| Formula | Space group | Method | Result |
|---|---|---|---|
| hexagonal SrAuSi | #194 | GGA-PBEsol | volume of the unit cell (Z = 2) 143.9 Å³ |
| rhombohedral LaPdZn$_2$ | #160 | HSE06 hybrid DFT | volume of the conventional unit cell (hexagonal axes, Z = 3) 258.6 Å³ |
| rhombohedral La$_2$NiAg | #160 | GGA-PBEsol | cell volume (hexagonal axes) 318.2 Å³; number of formula units Z 3; volume per atom 26.52 Å³ |
| tetragonal K$_4$OBr$_2$ | #139 | r²SCAN+rVV10 | cell volume (14 atoms) 424.9 Å³ |
| tetragonal HfAsP | #129 | r2SCAN meta-GGA | unit-cell volume (6 atoms) 104.7 Å³ |
| rhombohedral GaAlS$_3$ | #161 | r2SCAN meta-GGA | volume of the unit cell (hexagonal axes, Z = 6) 529.7 Å³ |
| Si13C | Imm2 | GAM | cell volume V (28 atoms) 512.2 Å³; volume per atom 18.29 Å³ |
| NiAg5In4 | C2/m | r²SCAN+rVV10 | unit cell volume 403.6 Å³; number of atoms in the cell 20 |
| rhombohedral RhPd | #166 | PET-OMat-S (machine-learned potential) | cell volume V (hexagonal axes) 175.8 Å³; number of atoms in the cell 12; volume per atom 14.65 Å³ |
| tetragonal InAl$_2$As$_3$ | #119 | GGA-PBEsol | volume of the unit cell 294.3 Å³; number of formula units Z 2 |
| tetragonal Ti$_8$Rh$_3$Pd | #123 | r2SCAN meta-GGA | unit-cell volume (12 atoms) 184.6 Å³ |
| hexagonal BaPb$_3$O$_4$ | #190 | vdW-DF-cx | unit cell volume 323.8 Å³; number of atoms in the cell 16; volume per atom 20.24 Å³ |